Computed values

| Crystal | Symmetry | System | Theory | Remark | Result |
|---|---|---|---|---|---|
| Ca3Ga2N4 | C2/c | holes | r²SCAN with spin–orbit coupling | - | maximum S²σ/τ at 300 K 5.0 ×10¹⁰ W/(m K² s); maximum S²σ/τ at 600 K 18 ×10¹⁰ W/(m K² s); maximum S²σ/τ at 900 K 30 ×10¹⁰ W/(m K² s) |
| SrGeWO6 | P312 | electrons | r²SCAN with spin–orbit coupling | - | maximum S²σ/τ at 300 K 5.8 ×10¹⁰ W/(m K² s); maximum S²σ/τ at 600 K 15 ×10¹⁰ W/(m K² s); maximum S²σ/τ at 900 K 22 ×10¹⁰ W/(m K² s) |
| As₂Se₃ | P-3m1 | electrons as charge carriers | r²SCAN with spin–orbit coupling | The undoped crystal's own electrons and holes change the coefficient by 10 μV/K or more up to 10¹⁸ per cm³ at 600 K and up to 10¹⁹ at 900 K, and the second set's often at heavier doping and lower temperature too. Those values hang on the gap, and on giving electrons and holes the same relaxation time. r2SCAN usually makes a gap too narrow. HSE06 gives these bands a gap of 0.83 eV | maximum S²σ/τ at 300 K 12 ×10¹⁰ W/(m K² s) |
| SrPtGe | P2₁3 | p-type conduction | r²SCAN with spin–orbit coupling | The undoped crystal's own electrons and holes change the coefficient by 10 μV/K or more up to 10²¹ per cm³ at 300 K, up to 10²¹ at 600 K and up to 10²¹ at 900 K, and the second set's often at heavier doping and lower temperature too. Those values hang on the overlap, and on giving electrons and holes the same relaxation time. HSE06 gives these bands no gap | maximum S²σ/τ at 300 K 0.87 ×10¹⁰ W/(m K² s); maximum S²σ/τ at 600 K 3.3 ×10¹⁰ W/(m K² s); maximum S²σ/τ at 900 K 7.2 ×10¹⁰ W/(m K² s) |